DFT results

Compound	Space group	Theory	Cell volume (8 atoms) [Å³]
MgTe	#194	r2SCAN+rVV10	208.0